Computed values

At the r2SCAN+rVV10 level, Cr2O3 (space group R-3c) shows a r2SCAN+rVV10 work of adhesion W_ad with Zn(0001) of 1.12 J/m², a Zn(0001) interface energy σ_int from r2SCAN+rVV10 of 1.36 J/m² and a ratio of work of adhesion to work of cohesion for the interface with Zn(0001) (DFT, r2SCAN+rVV10) of 0.945.